DFT results

Formula, Space group, Method, Remark, Result
Bi2FeInO6, #146, r²SCAN+U, -, "unsigned on-site spin magnetic moment (Fe, w/ SOC) 3.96 μ_B"
La2Ga2Sn3, #12, DFT (r2SCAN), -, fraction of the positive contribution to thermal expansion canceled by modes with negative Grüneisen parameters at 300 K (r2SCAN) 1 %; direction-averaged CLTE at 300 K (full QHA with r2SCAN) 15.8 ppm/K
ZrPt6In, #123, DFT (r2SCAN), -, imaginary part of the interband dielectric function at 0.5 eV 17; imaginary part of the interband dielectric function at 0.75 eV 23; imaginary part of the interband dielectric function at 1 eV 31; imaginary part of the interband dielectric function at 1.25 eV 30; imaginary part of the interband dielectric function at 1.5 eV 38; imaginary part of the interband dielectric function at 2 eV 31
CsMgBeF5, #1, PET-MAD-S 1.6 (machine-learned potential), -, Hill shear modulus 8.26 GPa; E_Hill 21.12 GPa; Voigt-Reuss-Hill Poisson ratio ν_VRH 0.279; polycrystalline P-wave velocity 2.990 km/s; transverse acoustic velocity v_T in polycrystalline form 1.656 km/s; Debye temperature derived from elastic moduli 209.6 K
SrGaPO, #156, DFT (r2SCAN), -, m_e* 0.30 m_e
"Ag(111)/InAs(110), coincidence cell 3", -, r²SCAN+rVV10 with HSE06 band edges, this method failed a lab check: a barrier's change between two metals on one substrate, n-type Schottky barrier -0.255 eV; p-type Schottky barrier 0.545 eV
Ti2NbC2, #15, DFT (r2SCAN), -, stiffness coefficient c44 113 GPa; stiffness coefficient c55 178 GPa; stiffness coefficient c66 97.7 GPa; stiffness coefficient c15 -28.0 GPa; stiffness coefficient c25 1.0 GPa; stiffness coefficient c35 0.8 GPa
In2TeO6, #58, DFT (r2SCAN), -, constant-volume specific heat capacity at 298 K 0.369 J/g·K